[r2SCAN with HSE06 band edges] Ag10 O13 Si4 [P-1], H at an interstitial site, in equilibrium with the host's decomposition products: energy of defect formation with the Fermi level at the gap centre = 0.69 eV
[r2SCAN with HSE06 band edges] La2Zr2O7 [C2/m], interstitial H, in the growth that favours it most: energy of defect formation with the Fermi level at the gap centre = 0.57 eV
[r2SCAN with HSE06 band edges] Ca2 O6 Pt1 Sn1 [P21/c], La-for-Ca substitution, Δμ at the growth limit of lowest defect ΔH_f (remark: further charges may be stable): energy of defect formation with the Fermi level at the gap centre = 0.38 eV
[r2SCAN with HSE06 band edges] H13 Li1 Mg4 Os2 [P63/mmc], native Mg interstitial, in equilibrium with the host's decomposition products (remark: further charges may be stable): energy of defect formation with the Fermi level at the gap centre = -0.79 eV
[r2SCAN with HSE06 band edges] CaSeO4 [I41/a], Li on Ca's site, in equilibrium with the phases into which the crystal would decompose: energy of defect formation with the Fermi level at the gap centre = 1.00 eV
[r2SCAN with HSE06 band edges] Mg2CdZnO4 [I-42m], interstitial H, in the growth that favours it most: energy of defect formation with the Fermi level at the gap centre = 0.16 eV
[r2SCAN with HSE06 band edges] O6 Sb2 W1 [P-1], F-for-O substitution, 2i site at (0.27, 0.4, 0.81), under the growth conditions most favorable for the defect (remark: further charges may be stable): energy of defect formation with the Fermi level at the gap centre = -0.74 eV
[r2SCAN+rVV10 with HSE06 band edges] ε-gallium selenide, I-for-Se substitution, Wyckoff position 2g (0, 0, 0.35), chemical potential limit giving the lowest defect formation energy: energy of defect formation with the Fermi level at the gap centre = 1.42 eV
[r2SCAN with HSE06 band edges] Ca1 O6 Te1 Ti1 [P312], Sb-for-Te substitution, Δμ at the growth limit of lowest defect ΔH_f (remark: further charges may be stable): energy of defect formation with the Fermi level at the gap centre = 1.29 eV
[r2SCAN with HSE06 band edges] Ag2 Ge1 Mg1 S4 [I-4], Al-for-Ge substitution, Δμ at the growth limit of lowest defect ΔH_f: energy of defect formation with the Fermi level at the gap centre = 0.40 eV
[r2SCAN+rVV10 with HSE06 band edges] Al1 Cu1 Hg2 Te4 [Pmn21], Cu antisite on the Al site, Δμ at the growth limit of lowest defect ΔH_f: energy of defect formation with the Fermi level at the gap centre = 0.23 eV
[r2SCAN with HSE06 band edges] Bi2Mo3O12 (dibismuth trimolybdenum dodecaoxide) [P21/c], Sn-for-Bi substitution, 4e site, x = 0.09, y = 0.13, z = 0.42, in the growth limit that most favours the defect: energy of defect formation with the Fermi level at the gap centre = 1.47 eV
[r2SCAN with HSE06 band edges] Ag2CdGeS4 [Pmn21], Cr on Ge's site, in the growth that favours it most: energy of defect formation with the Fermi level at the gap centre = 1.03 eV
[r2SCAN with HSE06 band edges] Ca1 F5 In1 [C2/c], H at an interstitial site, Δμ at the growth limit of lowest defect ΔH_f: energy of defect formation with the Fermi level at the gap centre = 0.03 eV
[r2SCAN with HSE06 band edges] low-temperature monoclinic bismuth phosphate, Pm-for-Bi substitution, Δμ at the growth limit of lowest defect ΔH_f: energy of defect formation with the Fermi level at the gap centre = 0.02 eV
[r2SCAN+rVV10 with HSE06 band edges] HfS2 (hafnium disulfide) [R-3m], H at an interstitial site, Δμ at the growth limit of lowest defect ΔH_f (remark: further charges may be stable): energy of defect formation with the Fermi level at the gap centre = 0.86 eV